Simulation summary

compound	space group	case	method	electronic specific-heat coefficient γ [mJ/(mol K²)]
CaFe$_{2}$SiP(100)	I4mm, no. 107	7.7 Å film	PBEsol+DMFT	46.500
ZnFeSb	P4/nmm, no. 129	-	PBEsol+DMFT	7.056